First-principles data

Formula  Space group  Case  Functional  Remark  Result
orthorhombic Ga2 Zn5  Ibam  -  r2SCAN meta-GGA  -  mean Bader charge (Zn) -0.01 e; mean Bader charge (Ga) 0.02 e
orthorhombic Al3 Cu2 Ni1 Sc1 Ti2  Amm2  -  r2SCAN meta-GGA  -  magnetic moment 0.0 μB/atom
tetragonal O4 Pa1 W1  I-4m2  -  r²SCAN+U  -  electron mass (in the ab plane) 33 m_e
GdRhIn  P-62m  -  r2SCAN meta-GGA  -  mean interband ε2 from 800 to 2500 nm 43
monoclinic Sc1 Y4 Zn6 Zr1  C2/m  -  SevenNet-l3i5 (machine-learned potential)  -  lowest optical phonon at the zone centre (negative if imaginary) 60.99 cm⁻¹
trigonal palladium silicide  P31m  substitutional Sb impurity at the Si site (site 2 of 2), 1 of 9 replaced  r2SCAN meta-GGA  -  density of states within about 0.4 eV of the Fermi level 0.182 states/eV per atom
monoclinic Al1 La1 Ni1  P2_1/c  -  r2SCAN meta-GGA  -  colour CIELAB (L*) 77; colour CIELAB (a*) -1; colour CIELAB (b*) 0.00; colour CIELAB (C*) 1
orthorhombic Ag6 Nd1 Zn6  Immm  (011)-oriented surface  RPBE  on the Ag side of (011), next to Ag, Nd and Zn  barrier to splitting adsorbed O2 in RPBE 0.01 eV; energy of O2's fragments side by side in RPBE -3.63 eV